Computed values

## Pd3S2 [R32]
r2SCAN results
heat capacity at constant volume (50 K): 34.0 J/(mol K)
heat capacity at constant volume (100 K): 75.0 J/(mol K)
heat capacity at constant volume (200 K): 107.0 J/(mol K)
heat capacity at constant volume (298 K): 116.0 J/(mol K)
heat capacity at constant volume (600 K): 122.5 J/(mol K)
heat capacity at constant volume (1000 K): 124.0 J/(mol K)

## Ni3VSe4 [P-43m]
PBEsol+DMFT results
coefficient of the T-linear term in the electronic heat capacity: 42.224 mJ/(mol K²)

## Pt3Co5Ge4 [Pm]
PBEsol+DMFT results
coefficient of the T-linear term in the electronic heat capacity: 82.31 mJ/(mol K²)

## a-Ge46As18Se36 (at.%)
r2SCAN+rVV10 results
remark: a learned potential made the glass
S_vib at room temperature: 4.62 k_B per atom
ZPE: 28.2 meV/atom